Simulation summary

## Zr9V4S (No. 63)
r2SCAN results
crystal density: 6.30 g cm⁻³

## TiVWCo9 (No. 160)
r2SCAN results
crystal density: 10 g cm⁻³

## amorphous Hf54Lu46 oxynitride with 29% N
r²SCAN+rVV10 results
remark: a learned potential made the glass
mass per unit volume: 9.539 g cm⁻³
Young's modulus: 137.794 GPa
avg. CN of cations: 5.824
mean bond distance: 2.182 Å
formation energy E_f: -3.109 eV/atom

## amorphous As42Ge13Se45
r²SCAN+rVV10 results
remark: a learned potential made the glass
volumetric mass density: 4.45 g cm⁻³

## CuS (No. 216)
r²SCAN+rVV10 results
crystal density: 4.66 g cm⁻³
cohesive energy: 3.88 eV/atom
Fermi-level density of states: 0.807 per eV per atom
measured: CuS (P63/mmc): cohesive energy = 670.2 kJ/mol (standard enthalpy of atomisation at 298 K); CuS (hexagonal, P63/mmc): density = 4.6 g/cm³ (298 K)

## TiWAu (No. 129)
r2SCAN results
crystal density: 14.57 g cm⁻³
energy above the convex hull of competing phases: 20 meV atom⁻¹
cohesive energy: 5.66 eV/atom
Fermi-level density of states: 0.45 per eV per atom

## TiFe6Al5 (No. 12)
r2SCAN results
crystal density: 5.83 g cm⁻³

## amorphous Zr-doped SiO2 (24 cation % Zr)
r²SCAN+rVV10 results
remark: a learned potential made the glass; the cells have voids
volumetric mass density: 2.84 g cm⁻³

## amorphous Fe50Co36B14
r2SCAN results
remark: a learned potential made the glass
volumetric mass density: 7.87 g cm⁻³

## NaTiWCo2As3 (No. 156)
r2SCAN results
crystal density: 7.13 g cm⁻³
energy above the convex hull of competing phases: 25 meV atom⁻¹
cohesive energy: 4.46 eV/atom

## FeCoGe2 (No. 164)
r2SCAN results
crystal density: 7.54 g cm⁻³
energy above the convex hull of competing phases: 164 meV atom⁻¹
cohesive energy: 4.24 eV/atom
Fermi-level density of states: 0.56 per eV per atom

## V3PdSb4 (Cmcm)
r2SCAN results
crystal density: 7.43 g cm⁻³
energy above the convex hull of competing phases: 22 meV atom⁻¹
cohesive energy: 3.83 eV/atom
Fermi-level density of states: 0.10 per eV per atom

## Ag2CdSnSTe3 (No. 9)
HSE06 results
crystal density: 5.665 g cm⁻³
nearest-neighbor distance averaged over all atoms: 2.620 Å
unit cell dimension a: 12.43 Å
length of lattice vector b: 9.059 Å
unit-cell parameter c: 8.971 Å
β angle of the conventional unit cell: 91.03 deg

## KIO3 (No. 31)
HSE06 results
crystal density: 3.883 g cm⁻³
nearest-neighbor distance averaged over all atoms: 2.025 Å
unit cell dimension a: 6.252 Å
length of lattice vector b: 4.484 Å
unit-cell parameter c: 6.529 Å
average distance from the K site to its 12 nearest neighbors: 3.233 Å
measured: KIO3 (P1): density = 3.89 g/cm³ (298 K)

## ZnFeO2 (No. 29)
r²SCAN+U results
crystal density: 5.24 g cm⁻³
energy above the convex hull of competing phases: 43 meV atom⁻¹

## GeSiO4 (I-4)
r2SCAN results
crystal density: 2.97 g cm⁻³
energy above the convex hull of competing phases: 52 meV atom⁻¹